r2SCAN, for the best-conducting or the mean polarisation predicts that 2H-TaS2 [P63/mmc, #194] has a lowest plasmon energy for the most conductive or the average polarisation of 1.12 eV.
r2SCAN, for the best-conducting or the mean polarisation gives Sc5Ti3N8 [R-3m, #166] a lowest plasmon energy for the most conductive or the average polarisation of 1.78 eV.
r2SCAN+D4, for the best-conducting or the mean polarisation gives NiAs-type TiSe (remark: above a zero of ε1 at 0.51 eV that is too damped to count) a lowest plasmon energy for the most conductive or the average polarisation of 20.19 eV.
r2SCAN, for the best-conducting or the mean polarisation gives Ti2Ta3Ge3 [P63/mcm] (remark: above a zero of ε1 at 1.27 eV that is too damped to count) a lowest plasmon energy for the most conductive or the average polarisation of 20.10 eV.
r2SCAN, for the best-conducting or the mean polarisation predicts that Nd11Au4In9 [Cmmm, #65] (remark: above a zero of ε1 at 0.82 eV that is too damped to count) has a lowest plasmon energy for the most conductive or the average polarisation of 12.37 eV.
r2SCAN, for the best-conducting or the mean polarisation gives Mn3Co4Ge6 [Cmm2, #35] (remark: above a zero of ε1 at 0.37 eV that is too damped to count) a lowest plasmon energy for the most conductive or the average polarisation of 19.07 eV.
r2SCAN, for the best-conducting or the mean polarisation gives Ge2Te3 [P-31m, #162] (remark: above a zero of ε1 at 0.71 eV that is too damped to count) a lowest plasmon energy for the most conductive or the average polarisation of 16.92 eV.
r2SCAN, for the best-conducting or the mean polarisation predicts that Sr3Ir [Cmcm] (wavelength: 800, thickness: 10) (remark: above a zero of ε1 at 1.40 eV that is too damped to count) has a lowest plasmon energy for the most conductive or the average polarisation of 6.20 eV.
r2SCAN, for the best-conducting or the mean polarisation gives BaSr2Hf6N9 [P63/mmc, #194] a lowest plasmon energy for the most conductive or the average polarisation of 1.92 eV.
PBEsol, for the best-conducting or the mean polarisation gives Ti6SnSb [Pm-3, #200] (wavelength: 633, thickness: 10) (remark: above a zero of ε1 at 2.20 eV that is too damped to count) a lowest plasmon energy for the most conductive or the average polarisation of 16.72 eV.
r2SCAN, for the best-conducting or the mean polarisation predicts that Sr2Au3In4 [P-62m, #189] has a lowest plasmon energy for the most conductive or the average polarisation of 11.02 eV.
r2SCAN, for the best-conducting or the mean polarisation predicts that BiSc4Te3 [R-3m, #166] (remark: above a zero of ε1 at 1.28 eV that is too damped to count) has a lowest plasmon energy for the most conductive or the average polarisation of 16.24 eV.
r2SCAN, for the best-conducting or the mean polarisation predicts that HfMoSi [Pnma, #62] (remark: above a zero of ε1 at 1.14 eV that is too damped to count) has a lowest plasmon energy for the most conductive or the average polarisation of 20.21 eV.